Simulation summary

Calculations on tetragonal ErYO$_2$Br$_2$ (space group P4mm) with r2SCAN+rVV10 (remark: 4f levels left out) yield an E_above_hull of 1 meV/atom and a density ρ of 6.24 g/cm3.

Calculations on tetragonal Ba$_2$CoPtN (space group P4/mmm) (at 4 GPa) with r2SCAN meta-GGA (remark: doubtful: the average over energy may be far from the value at the Fermi level itself, and can even change the other way) yield a density of states N(E) averaged over approximately E$_F$ ± 0.4 eV of 0.318 states/eV per atom.

Calculations on orthorhombic WNiRh (space group Imm2) with r2SCAN meta-GGA yield a real permittivity ε′ at 633 nm of 7.4 and an imaginary permittivity ε″ at 633 nm of 39.

Calculations on Ti on the Zn site in monoclinic ZnTi(BO$_3$)$_2$ (space group P2$_1$/c) with r2SCAN with HSE06 band edges (remark: further charges may be stable) yield a zero-phonon line energy E$_{ZPL}$ for capture of a hole by the defect with charge +1 of 3.03 eV, a relaxation energy E$_{rel}$ (hole capture, initial charge +1) of 0.88 eV, an average phonon energy for hole capture in charge state +1 of 90 meV, a Huang–Rhys factor S (lower bound, hole capture, q = +1) of 9.7 and an emission maximum assuming radiative hole capture by a center of charge +1 of 2.15 eV.

With PET-OMat-S (machine-learned potential), we obtain for monoclinic AgCu$_4$NiBi$_2$ (space group Pm) a volume per atom of 17 A^3/atom.

With r2SCAN meta-GGA, we obtain for tetragonal Pd$_9$PtSn$_2$ (space group P4/mmm) a number of 4d electrons per palladium atom in filled states of 9.3, a mean energy of the filled palladium 4d states measured from the Fermi level of -2.71 eV, a number of 5d electrons per platinum atom in filled states of 9.0, a mean energy of the filled platinum 5d states measured from the Fermi level of -2.63 eV, a number of 5s electrons per tin atom in filled states of 1.4 and a mean energy of the filled tin 5s states measured from the Fermi level of -7.99 eV.

With HSE06 hybrid DFT, we obtain for substitutional Mg on the Cu site in monoclinic CuAlTeS (space group Cc) a (1+/1-) level relative to the valence band maximum of 2.08 eV and a (1+/1-) level's depth below the conduction band minimum of 0.40 eV.

With r2SCAN meta-GGA, we obtain for tetragonal EuPtGe$_3$ (space group I4mm) a modulus of rigidity of 37.3 GPa, a Young's modulus E of 98.8 GPa, a ν of 0.33, a density ρ of 9.33 g/cm3, an incompressibility K of 94.6 GPa and a universal anisotropy index A^U of 0.01.

Calculations on substitutional Bi on the Ti site in trigonal TiSi$_2$ (space group P3$_2$12) (1 in 9) with DFT-LDA yield a density of states N(E) averaged over approximately E$_F$ ± 0.4 eV of 0.421 states/eV per atom.

Calculations on substitutional Nb on the Zr site in tetragonal ordered Zr$_{0.75}$Ti$_{0.25}$O$_2$ (space group I$\bar{4}$2m) (site 4d at 0 0.5 0.25) with r2SCAN with HSE06 band edges (remark: further charges may be stable) yield a zero-phonon line energy E$_{ZPL}$ for capture of a hole by the defect with charge 0 of 3.94 eV, a relaxation energy E$_{rel}$ (hole capture, initial charge 0) of 0.87 eV, an average phonon energy for hole capture in charge state 0 of 83 meV and an emission maximum assuming radiative hole capture by a center of charge 0 of 3.07 eV.

Calculations on orthorhombic AgSn$_5$ (space group Cmmm) with r2SCAN meta-GGA yield a lightness in the CIE L*a*b* color space of 93, a color coordinate a* of 0.00, a CIE b* of -1 and a C*$_{ab}$ of 1.

Calculations on orthorhombic Sr$_3$Sn$_2$O$_7$ (space group Cmcm) with r2SCAN meta-GGA (remark: has imaginary modes) yield a largest imaginary phonon frequency of -55 cm^-1 and a highest phonon frequency ω$_{max}$ of 768 cm^-1.

With r2SCAN meta-GGA, we obtain for CaB3O5(OH) (space group Pna21) a modulus of rigidity of 54.3 GPa, a Young's modulus E of 139 GPa, a ν of 0.28, a density ρ of 2.74 g/cm3, an incompressibility K of 105 GPa and a universal anisotropy index A^U of 0.13. In the lab, CaB3O5(OH) (fabianite, P21/c) shows a density of 2.788 g/cm³ (calculated from lattice constants, X-ray cell).

With G0W0 from r2SCAN (with r2SCAN's spin-orbit coupling added), we obtain for tetragonal Ga$_2$SbS$_4$ (space group P4/nnc) a calculated spin-orbit-corrected G0W0 minimum direct gap of 3.22 eV and a calculated direct QP gap minus fundamental QP gap (G_0W_0, SOC included) of 0.08 eV.

Calculations on amorphous Si95Ca5 oxynitride with 52% N with r2SCAN+rVV10 (remark: a learned potential made the glass) yield a density ρ of 2.84 g/cm3.

Calculations on tetragonal CsAcTe$_4$ (space group P4/nbm) with r2SCAN+rVV10 yield an EFG V$_{zz}$ (Cs) of -4.43 ×10²¹ V/m², an asymmetry parameter η of the Cs EFG tensor of 0.00, a Cs quadrupolar coupling constant C$_Q$ (absolute value) of 0.367 MHz, a highest Cs NQR frequency of 0.079 MHz, an EFG V$_{zz}$ (Ac) of 3.09 ×10²¹ V/m² and an asymmetry parameter η of the Ac EFG tensor of 0.00.

With r2SCAN meta-GGA, we obtain for AuCd-type MoIr a number of 4d electrons per molybdenum atom in filled states of 5.2, a mean energy of the filled molybdenum 4d states measured from the Fermi level of -2.78 eV, a number of 5d electrons per iridium atom in filled states of 7.8 and a mean energy of the filled iridium 5d states measured from the Fermi level of -3.47 eV.

Calculations on monoclinic Ca$_2$Pd$_2$In (space group C2/c) with r2SCAN meta-GGA yield a one-dimensional r.m.s. amplitude of vibration of calcium atoms at 298 K of 0.109 angstrom, a one-dimensional r.m.s. amplitude of vibration of palladium atoms at 298 K of 0.104 angstrom and a one-dimensional r.m.s. amplitude of vibration of indium atoms at 298 K of 0.099 angstrom.

With r2SCAN meta-GGA, we obtain for Zr$_2$Ni on top of Ge(100) an interfacial energy γ of -0.35 J/m2.

With phonons at Γ and the response to a field (r2SCAN), we obtain for trigonal Y$_3$AgCuAuTe$_6$ (space group P3m1) an AMSET input static dielectric constant ε$_0$ of 16.5 and an effective polar optical phonon energy ħω_po of 20 meV.

Calculations on tetragonal Sc$_5$Ru$_4$Hg (space group P4/mmm) with r2SCAN meta-GGA yield a number of 3d electrons per scandium atom in filled states of 1.8, a mean energy of the filled scandium 3d states measured from the Fermi level of -1.85 eV, a number of 4d electrons per ruthenium atom in filled states of 7.6, a mean energy of the filled ruthenium 4d states measured from the Fermi level of -1.80 eV, a number of 5d electrons per mercury atom in filled states of 9.9 and a mean energy of the filled mercury 5d states measured from the Fermi level of -7.86 eV.

With rVV10, we obtain for InAlGa2TeSe3 (space group Cm) (+0.8% biaxial strain in the (100) plane) a lowest zone-center optical phonon frequency (negative if imaginary) of 44.41 cm^-1.

Calculations on substitutional N on the Se site in trigonal WSeS (space group P$\bar{3}$m1) (in the growth that favours it most) with r2SCAN+rVV10 with HSE06 band edges yield a ΔE$_f$(q = 0) with the Fermi energy at the VBM of 1.26 eV and a ΔE$_f$(q = -1) with the Fermi energy at the VBM of 1.47 eV.

Calculations on BaAg(SO4)2 (space group C2/m) with r2SCAN meta-GGA yield an EFG V$_{zz}$ (Ag) of -14.6 ×10²¹ V/m², an asymmetry parameter η of the Ag EFG tensor of 0.23, an EFG V$_{zz}$ (Ba) of -13.3 ×10²¹ V/m², an asymmetry parameter η of the Ba EFG tensor of 0.11, a Ba quadrupolar coupling constant C$_Q$ (absolute value) of 76.0 MHz and a highest Ba NQR frequency of 38.1 MHz.